Simulation summary

When Cs3SeO4F (P-43m) (on the lattice of Cs3TeO4F) is calculated with r²SCAN (remark: doubtful: two programs disagree under PBEsol; without LO-TO splitting), the top optical phonon is 837 cm⁻¹. When SrLaAg2Ga2 (P-3m1) is calculated with HSE (remark: doubtful: it relaxed to a cell whose proportions differ from the given one's by over 8%; without LO-TO splitting), the top optical phonon is 153 cm⁻¹. When rock-salt YbS is calculated with r2SCAN+rVV10 (remark: without LO-TO splitting), the top optical phonon is 236 cm⁻¹. As measured, it has a zone-centre TO phonon of 203 cm⁻¹ (77 K, IR). We ran PBEsol+D3(BJ) on BSe (Fmm2) (remark: without LO-TO splitting) and found that its top optical phonon is 1021 cm⁻¹. We ran PET-OMAD-S (machine-learned potential) on Ba2Nb2O7 (C2/m) (remark: without LO-TO splitting) and found that its top optical phonon is 870 cm⁻¹. When ordered MgS0.2Te0.8 (I-4) is calculated with PET-MAD-S 1.6 (machine-learned potential) (remark: without LO-TO splitting), the top optical phonon is 314 cm⁻¹. We ran r²SCAN on In5NP3As (Imm2) (-3% uniaxial strain along [100], other dimensions held) (remark: without LO-TO splitting) and found that its top optical phonon is 431 cm⁻¹. When Sr11In3Ga4 (Fm-3m) is calculated with r²SCAN (remark: without LO-TO splitting), the top optical phonon is 198 cm⁻¹. When MgMn2O8 (P-3m1) is calculated with HSE06+D3 (remark: doubtful: it relaxed to a cell whose proportions differ from the given one's by over 8%; without LO-TO splitting), the top optical phonon is 1115 cm⁻¹. We ran PET-OMat-S (machine-learned potential) on Heusler MnCo2Sn (-3% biaxial strain in the (001) plane) (remark: without LO-TO splitting) and found that its top optical phonon is 254 cm⁻¹. When Na2MgSnS4 (I-42m) is calculated with GGA-PBEsol (remark: without LO-TO splitting), the top optical phonon is 374 cm⁻¹. When SrAu2O2 (I4_1/amd) is calculated with r²SCAN (remark: without LO-TO splitting), the top optical phonon is 551 cm⁻¹.